DFT results

We ran PBEsol+DMFT on orthorhombic Ti₄Si₃O in Cmmm and found that its Sommerfeld coefficient is 14.944 mJ/(mol K²). We ran PBEsol+DMFT on hexagonal MoTaS₄ in P6̄m2 (-1.5% uniaxial strain parallel to [0001]) and found that its Sommerfeld coefficient is 5.916 mJ/(mol K²). We ran PBEsol+DMFT on cubic ScIrNiIn in F4̄3m and found that its Sommerfeld coefficient is 6.324 mJ/(mol K²). When monoclinic V₂S₅ in P2₁/m (-0.5% uniaxial strain parallel to [010]) is calculated with PBEsol+DMFT, the Sommerfeld coefficient is 1.344 mJ/(mol K²). When gamma′-Ni₃Al in Pm3̄m is calculated with PBEsol+DMFT, the Sommerfeld coefficient is 20.920 mJ/(mol K²). Experimentally, it has a Sommerfeld coefficient of 26 mJ/(mol K²) (Cu3Au type). When cubic RhMgIn₃ in Pm3̄m is calculated with PBEsol+DMFT, the Sommerfeld coefficient is 5.495 mJ/(mol K²). We ran PBEsol+DMFT on monoclinic CuIrBr₆ in C2/m (at the lattice parameters of CuIrCl₆) and found that its Sommerfeld coefficient is 15.632 mJ/(mol K²). When HfNbAg in P4/nmm is calculated with PBEsol+DMFT, the Sommerfeld coefficient is 5.760 mJ/(mol K²). When tetragonal TaVSi₂P₂ in P4mm (at the lattice parameters of TaVSi₂As₂) is calculated with PBEsol+DMFT, the Sommerfeld coefficient is 4.746 mJ/(mol K²). We ran PBEsol+DMFT on the (112̄0) facet of trigonal CoAg₃Cu₂ in P3m1 (4.1 Å slab) and found that its Sommerfeld coefficient is 30.582 mJ/(mol K²). When orthorhombic Mo₂SiP in Pmc2₁ ((1+1) SL) is calculated with PBEsol+DMFT, the Sommerfeld coefficient is 7.004 mJ/(mol K²). When tetragonal Co₂AlSn in P4/mmm (P4/mmm-ordered, unlike-pair fraction 67%) is calculated with PBEsol+DMFT, the Sommerfeld coefficient is 23.592 mJ/(mol K²). When tetragonal LiZrPdIn in P4/nmm (at the lattice parameters of LiZrNiIn) is calculated with PBEsol+DMFT, the Sommerfeld coefficient is 4.556 mJ/(mol K²). When cubic TiAl in Pm3̄m (at the lattice parameters of FeAl) is calculated with PBEsol+DMFT, the Sommerfeld coefficient is 4.206 mJ/(mol K²). We ran PBEsol+DMFT on rhombohedral Cr₂MoMn in R3̄m and found that its Sommerfeld coefficient is 23.940 mJ/(mol K²). We ran PBEsol+DMFT on tetragonal RuRhNi₃Al₅ in P4mm and found that its Sommerfeld coefficient is 11.83 mJ/(mol K²). When the (0001) facet of rhombohedral CoPt₂Al₄ in R3̄m (6.8 Å slab) is calculated with PBEsol+DMFT, the Sommerfeld coefficient is 5.215 mJ/(mol K²). When PtCo2GeSi2 in Amm2 is calculated with PBEsol+DMFT, the Sommerfeld coefficient is 10.944 mJ/(mol K²). We ran PBEsol+DMFT on Ti4NbCo5 in P4/mmm (at 12 GPa) and found that its Sommerfeld coefficient is 43.21 mJ/(mol K²). When La3Fe2B2N3 in I4/mmm is calculated with PBEsol+DMFT, the Sommerfeld coefficient is 72.28 mJ/(mol K²). When NbB2 in P63/mmc is calculated with PBEsol+DMFT, the Sommerfeld coefficient is 0.687 mJ/(mol K²). Measurements on NbB2 (P6/mmm) find a Sommerfeld coefficient of 2.331 mJ/(mol K²). When WIrCo2 in Amm2 is calculated with PBEsol+DMFT, the Sommerfeld coefficient is 15.444 mJ/(mol K²). When tetragonal WFeRu₆ in P4/mmm ([001], [110] shear strain component = +3.38%) is calculated with PBEsol+DMFT (remark: not the ground state), the Sommerfeld coefficient is 38.608 mJ/(mol K²). We ran PBEsol+DMFT on orthorhombic PtPdGe₂ in Pmn2₁ ((001)-plane biaxial strain: +1.5%) and found that its Sommerfeld coefficient is 2.380 mJ/(mol K²).